{"compound": "AuGeNbO5", "space_group": "P3", "method": "r²SCAN", "unit-cell volume [Å³]": 286.1, "number of formula units Z": 3}